Computed values

ZrTaAu8 [Cmmm] | r2SCAN | cell volume V (20 atoms) 359.0 Å³